Simulation summary

| Compound | Space group | Method | Computed least direct gap [eV] |
|---|---|---|---|
| AsCrF₈ | No. 15 | r²SCAN+U+rVV10 | 3.77 |